DFT results

Within derived from HSE06, and from the study of self-trapping (r2SCAN, with the carrier's self-interaction removed), with any spin-orbit correction, Cs₈Zn₈Mo₁₂O₄₇(O₂) (P1) is found to have a calculated conduction band minimum relative to the small hole polaron level, with any spin-orbit correction to E_g of 2.43 eV.
ordered Mg₁.₅Zn₇.₅GeF₂₀ (Pm) was studied in derived from HSE06, and from the study of self-trapping (r2SCAN, with the carrier's self-interaction removed), with any spin-orbit correction, where its calculated conduction band minimum relative to the small hole polaron level, with any spin-orbit correction to E_g equals 1.49 eV.
TlIn₂F₇ (C2/m) was studied in derived from HSE06, and from the study of self-trapping (r2SCAN+rVV10, with the carrier's self-interaction removed), with any spin-orbit correction, where its calculated conduction band minimum relative to the small hole polaron level, with any spin-orbit correction to E_g equals 2.29 eV.